| crystal | space group | system | theory | remark | result |
|---|---|---|---|---|---|
| AcO₆TmW | P312, no. 149 | O vacancy, at the chemical potential limit most favorable to the defect | r2SCAN with HSE06 band edges | further charges may be stable | formation energy (charge +2, Fermi level at VBM) -4.71 eV; formation energy (charge +1, Fermi level at VBM) -1.23 eV; formation energy (charge 0, Fermi level at VBM) 2.55 eV |
| Co₂Ni₅Pt | Immm, no. 71 | - | DFT-r2SCAN | - | DOS(E_F) (with SOC) 1.01 per eV per atom; E_coh with spin-orbit coupling 4.62 eV per atom |
| CrO₆VW | P-42₁m, no. 113 | - | r2SCAN+U | - | calculated electronic band gap 0.97 eV |
| Cr₂KO₈Tl | P-3, no. 147 | - | DFT-r2SCAN | - | electric field gradient (EFG) V_zz at chromium nuclei -0.38 ×10²¹ V/m²; electric field gradient asymmetry η at the chromium nucleus 0.00; unsigned quadrupole coupling constant (QCC) of Cr 1.40 MHz; highest NQR transition frequency for Cr 0.698 MHz |